Simulation summary

Formula	Symmetry	Theory	Remark	Result
YLuBiSbO8	C2	DFT-PBEsol	-	unit cell volume (Z = 2) 299.5 Å³
Nb6Mn6GeSi5	P-62m	DFT (r2SCAN)	-	cell volume V (Z = 1) 261.9 Å³
CoPtNi	#156	PET-OMat-S (machine-learned potential)	-	unit cell volume (Z = 1) 38.28 Å³
Zn3WN4	I-42m	DFT (r2SCAN)	-	volume of the unit cell (Z = 2) 195.1 Å³
Nb<sub>2</sub>WMo<sub>6</sub>	#12	PET-OMAD-S (machine-learned potential)	-	conventional cell volume 284.3 Å³; number of formula units Z 2
Fe<sub>5</sub>Ir<sub>7</sub>	#65	DFT (r2SCAN)	not the ground state	unit-cell volume (Z = 2) 323.3 Å³
Ga2SeS	P-6m2	PET-OMat-S+D3(BJ) (machine-learned potential)	-	unit cell volume 183.9 Å³; number of formula units Z 2
ScZrP<sub>2</sub>	#12	DFT (r2SCAN)	-	cell volume V (Z = 2) 148.7 Å³
TiV	#11	DFT (r2SCAN)	-	conventional cell volume (Z = 6) 190.4 Å³
ScHf<sub>4</sub>N<sub>4</sub>	#87	DFT (r2SCAN)	-	cell volume 232.2 Å³; number of formula units Z 2
FeSc<sub>4</sub>Cl<sub>5</sub>	#134	DFT (r2SCAN)	-	volume of the conventional unit cell 1729 Å³; number of atoms in the cell 80
Mg<sub>2</sub>CdS<sub>2</sub>Se	#36	DFT-PBEsol	-	unit-cell volume 583.8 Å³; number of atoms in the cell 24